| Compound | Symmetry | Functional | Remark | CBM effective mass [mₑ] |
|---|---|---|---|---|
| ordered Ba0.75Sr0.25S0.25Se0.75 | Pmmm, orthorhombic | rMS-RPBEl | doubtful | 0.45 |